Crystal; Space group; System; Functional; Result
C4H5N3O2; P1; -1% uniaxial strain along [010]; DFT-LDA; hole mass (harmonic mean over directions) 1.677 m_e
SrLaMnO4; Cmcm; -; r2SCAN+U; bulk modulus 146 GPa